Computed values

[AMSET without the carriers' screening of phonons (r²SCAN's bands fitted to HSE06's, with spin-orbit coupling)] MgB4 (#62): POP share of the total electron scattering rate at 600 K (pure crystal) = 97 %, n-type power factor anisotropy at 600 K (AMSET, best-axis peak over worst-axis value at the same doping) = 8.4, peak n-type thermoelectric power factor S²σ at 600 K along the most favorable axis, from AMSET = 64.8 μW/(cm K²), σ (AMSET, ne = 10¹⁹ cm⁻³, T = 600 K) = 37 S/cm, AMSET carrier mobility at an n-type doping level of 10¹⁹ cm⁻³ and T = 600 K = 23 cm² V⁻¹ s⁻¹
[AMSET without the carriers' screening of phonons (r²SCAN's bands fitted to HSE06's, with spin-orbit coupling)] K2SO3 (P-3m1): POP share of the total electron scattering rate at 600 K (pure crystal) = 95 %, n-type power factor anisotropy at 600 K (AMSET, best-axis peak over worst-axis value at the same doping) = 1.5, peak n-type thermoelectric power factor S²σ at 600 K along the most favorable axis, from AMSET = 1.3 μW/(cm K²), σ (AMSET, ne = 10¹⁹ cm⁻³, T = 600 K) = 0.00 S/cm, AMSET carrier mobility at an n-type doping level of 10¹⁹ cm⁻³ and T = 600 K = 0.0 cm² V⁻¹ s⁻¹